[r²SCAN] InMo3Se3 in P6_3/m, no. 176: formation enthalpy = -0.5 eV/atom
[Boltzmann equation in r²SCAN] AgAlTe2 in I-42d: r2SCAN BTE coherent share of κ_lat at 300 K = 4.93 %, max-to-min anisotropy ratio of the phonon thermal conductivity at 300 K from r²SCAN BTE calculations = 1.04, smallest eigenvalue of the κL tensor at 300 K (r2SCAN-BTE) = 1.58 W/(m K), mean ratio of phonon line width to phonon frequency at 300 K (DFT-BTE, r2SCAN) = 2.56 %, average κL (r2SCAN, 300 K) = 1.6 W/(m K)
[MACE-MPA-0 (machine-learned potential)] Cd3Hg4S3Se4 in R3m, no. 160: cell volume per atom = 23 Å³/atom
[GGA-PBEsol] MgGa2SiN4 in I-42m, at 9 GPa: cell volume per atom = 10 Å³/atom
[r²SCAN] MgRhIn2 in Cmcm, no. 63, neutral interstitial nitrogen atom, periodic cell with 24 atoms: DOS within ~0.4 eV of EF = 0.351 states/eV per atom
[HSE] ordered In0.2Ga0.8N in I-4m2, no. 119: cell volume per atom = 12 Å³/atom
[r²SCAN+rVV10] film of P-6m2 tungsten mononitride (10-12) on Pbca zinc monoantimonide (100): shortest nearest-neighbor distance across the interface = 2.66 Å
[r²SCAN+U] NiB2S4O16 in C2/c, no. 15: hole effective mass at 2 degrees from the crystallographic c direction = 16 m_e
[rev-vdW-DF2] PoPBr in P3m1: cell volume per atom = 27 Å³/atom
[r²SCAN] BaCaSn in Pnma, no. 62, XPS Ba 3d signal, reference: barium, in space group 229: core-level-to-VBM binding energy difference = 780.16 eV, core-level shift (CLS) = -0.34 eV, initial-state contribution to the core-level shift = -0.85 eV, screening correction to the initial-state core-level shift = 0.52 eV
[r²SCAN+rVV10] amorphous La0.5Zr0.5O1.17N0.39 (remark: a learned potential made the glass; this method failed its lab check; its conductivities tend to be low): Allen-Feldman thermal conductivity at 600 K = 0.875 W/(m K)
[r²SCAN] La2Pd5Ag in I4/mmm: principal component of the electric field gradient at the lanthanum site = -1.93 ×10²¹ V/m², ηQ(La) = 0.33, La quadrupolar coupling constant CQ (absolute value) = 9.61 MHz, highest-frequency La NQR line = 2.04 MHz, principal component of the electric field gradient at the silver site = -10.3 ×10²¹ V/m², ηQ(Ag) = 0.00
[r²SCAN with HSE06 band edges] Cu2ScInO4 in P-3m1, no. 164, copper vacancy, in the growth regime where the defect forms most readily: formation energy (charge 0, Fermi level at VBM) = 2.03 eV, formation energy (charge -1, Fermi level at VBM) = 2.08 eV
[r²SCAN+rVV10] C10H12N8S2Zn in C2/c, no. 15: ∂Eg/∂p = -41.8 meV/GPa, theoretical band-gap deformation potential dE_g/d ln V = 0.43 eV, theoretical change in the smallest direct energy gap per unit volumetric strain = 0.46 eV, K = 10.4 GPa
[r²SCAN] Cs3Sr2CeO6 in C2/m, no. 12: magnetization = 0.047 T, spin polarization at EF = -100 %
[r²SCAN+U] Zn2Fe3RhO8 in R-3m, no. 166: Néel temperature TN = 41 K, molecular-field ordering temperature = 83 K, paramagnetic Curie–Weiss temperature = 31 K, magnon bandwidth = 16 meV, max. magnon speed = 2.0 km s⁻¹, spin-wave velocity along the slowest direction = 0.26 km s⁻¹
[DD-RSH-CAM] RbMgH2F in P4/mmm, no. 123, uniaxial strain ∥ [110]: +1.5%: theoretical band gap = 5.4 eV
[r²SCAN+rVV10] In2SiSeS2 in P-1: C24 = -1.9 GPa, C25 = 0.6 GPa, C26 = -4.4 GPa, C34 = 2.7 GPa, C35 = 6.0 GPa, C36 = 1.2 GPa
[r²SCAN+rVV10 with HSE06 band edges] rocksalt lead(II) telluride, tellurium self-interstitial, in the growth regime where the defect forms most readily (remark: further charges may be stable): midgap formation energy = 2.12 eV
[r²SCAN+rVV10] Rb2LiEuI6 in Fm-3m, no. 225: site-projected magnetic moment of Eu = 6.45 μ_B, site-projected magnetic moment of I = -0.06 μ_B
[AM05] Zr2CSb in P6_3/mmc, no. 194: cell volume per atom = 17 Å³/atom
[r²SCAN] phosphorus replacing silicon at the interface between Pt2Si(001) and Si(001), at a coverage of 0.84 × 10¹⁴ atoms cm⁻² (remark: the contact is strongly strained; an idealized interface; this method failed its lab check): dopant segregation energy (interface minus Si bulk) = -0.27 eV, ΔE_seg (Pt2Si bulk → interface) = -1.12 eV
[GGA-PBEsol] LiVO3 (lithium metavanadate) in R-3, no. 148: strong-absorption edge at α = 10 × 10⁴ cm⁻¹ = 2.824 eV, reflectivity at 589 nm = 24.77 %, real part of the complex refractive index at 589 nm = 2.982, extinction coefficient k at 589 nm = 0.000, real part of the complex refractive index at 193 nm = 2.713, extinction coefficient k at 193 nm = 2.018
[r²SCAN] La3MgZn4 in R-3m, no. 166: nearest-neighbour bond length d(La–Zn) = 3.04 Å, nearest-neighbour bond length d(Mg–Zn) = 3.14 Å
[r²SCAN] RhCuAgZn in F-43m, no. 216: Rh 4d PDOS at EF (states/eV/Rh atom) = 0.35, Cu 3d PDOS at EF (states/eV/Cu atom) = 0.11, Ag 4d PDOS at EF (states/eV/Ag atom) = 0.030, Zn 3d PDOS at EF (states/eV/Zn atom) = 0.008
[r²SCAN] ordered RhGe0.5Si0.5 in Pmn2_1, no. 31: reflectivity at 450 nm = 50 %, reflectivity at 550 nm = 49 %, reflectivity at 633 nm = 46 %, reflectivity at 650 nm = 45 %
[r²SCAN] V3MoFe2 in P4/mmm, no. 123: principal component of the electric field gradient at the molybdenum site = 5.72 ×10²¹ V/m², ηQ(Mo) = 0.00, Mo quadrupolar coupling constant CQ (absolute value) = 3.04 MHz, highest-frequency Mo NQR line = 0.913 MHz, principal component of the electric field gradient at the iron site = -1.68 ×10²¹ V/m², ηQ(Fe) = 0.00
[LDA] NaLiTa2O6 in R3, R3 order with 46% unlike pairs (remark: doubtful: it includes the strain energy of another functional's geometry): configurational energy relative to the ordered R3 structure containing 100% unlike pairs = 47.30 meV/atom
[r²SCAN+rVV10] ordered Mg0.75Zn0.25O in Pm-3m, no. 221: maximum M2 (longitudinal acoustic mode) = 0.71 10⁻¹⁵ s³/kg, maximum n⁷p²/(ρv) for Brillouin scattering = 6.7 10⁻⁹ m² s/kg, pressure dependence of the mean index of refraction d⟨n⟩/dP = -1.96 10⁻³ per GPa, max. stress optical coefficient (SOC) = 2.50 per TPa
[r²SCAN+rVV10] LaYSe3 in Pnma, at 300 K: lattice contribution to the thermal conductivity parallel to a = 2.0 W/(m K), κL along b = 3.3 W/(m K), lattice thermal conductivity along [001] = 1.5 W/(m K)
[r²SCAN+SOC] AgAuAl2O4 in P-6m2, no. 187 (remark: The undoped crystal's own electrons and holes change the coefficient by 10 μV/K or more up to 10¹⁸ per cm³ at 600 K and up to 10¹⁹ at 900 K, and the second set's often at heavier doping and lower temperature too. Those values hang on the gap, and on giving electrons and holes the same relaxation time. r2SCAN usually makes a gap too narrow. HSE06 gives these bands a gap of 1.36 eV): σ/τ (undoped, 600 K) = 0.022 ×10¹⁸ per Ω m s, σ/τ (undoped, 900 K) = 0.30 ×10¹⁸ per Ω m s
[r²SCAN] Li2RaMg(PO4)2 in P-3, no. 147: me* in the ab plane = 0.47 m_e, electron effective mass along the c axis = 0.49 m_e